Simulation summary

| Formula | Symmetry | Theory | Result |
|---|---|---|---|
| CuPSe2 | Pnma | r2SCAN | Cu 3d PDOS per atom integrated over occupied states 9.7; DOS-weighted average of E − E_F over occupied Cu 3d states -2.01 eV; P 3p PDOS per atom integrated over occupied states 3.1; Se 4p PDOS per atom integrated over occupied states 4.5; DOS-weighted average of E − E_F over occupied Se 4p states -3.28 eV |
| Bi25FeO39 | R3 | r²SCAN+U | O 2p PDOS per atom integrated over occupied states 5.0; barycentre of the filled part of the O 2p band referenced to the valence band edge E_v -2.42 eV |
| MnP3 | Pnma | r2SCAN | Mn 3d PDOS per atom integrated over occupied states 5.9; DOS-weighted average of E − E_F over occupied Mn 3d states -2.36 eV; P 3p PDOS per atom integrated over occupied states 3.5; DOS-weighted average of E − E_F over occupied P 3p states -4.56 eV |
| PrAsTe | Pnma | r²SCAN+rVV10 | Pr 5d PDOS per atom integrated over occupied states 2.1; As 4s PDOS per atom integrated over occupied states 1.7; barycentre of the filled part of the As 4s band referenced to the valence band edge E_v -10.55 eV; As 4p PDOS per atom integrated over occupied states 3.4; barycentre of the filled part of the As 4p band referenced to the valence band edge E_v -2.78 eV; Te 5s PDOS per atom integrated over occupied states 1.7 |